Simulation summary

formula & theory & remark & index of refraction at 633 nm \\
\hline
non-crystalline Sn$_{0.38}$In$_{0.36}$Hf$_{0.26}$O$_x$ & r2SCAN with HSE06's shift & a learned potential made the glass & 2.068 \\
non-crystalline InAlO$_x$ (In:Al = 62:38) & r2SCAN with HSE06's shift & a learned potential made the glass & 1.944 \\
non-crystalline silicon-boron-carbon-nitrogen (27 at.% Si, 18 at.% B, 30 at.% C and 25 at.% N, 2.286 g/cm3) & r2SCAN with HSE06's shift & a learned potential made the glass; this method failed a lab check: refractive index & 2.509 \\
non-crystalline In$_{0.49}$Ge$_{0.29}$Zn$_{0.14}$Sn$_{0.08}$O$_x$ & r2SCAN with HSE06's shift & a learned potential made the glass & 2.006 \\
a-Si–C–H (59 at.% Si, 33 at.% C and 8 at.% H, density 2.323 g/cm³) & r2SCAN with HSE06's shift & a learned potential made the glass; this method failed a lab check: refractive index & 3.097 \\
a-Si–C–H (58 at.% Si, 20 at.% C and 22 at.% H, density 1.937 g/cm³) & r2SCAN with HSE06's shift & a learned potential made the glass; this method failed a lab check: refractive index & 3.059 \\
amorphous Zn55Si26Sn19 oxide & r2SCAN with HSE06's shift & a learned potential made the glass & 1.848 \\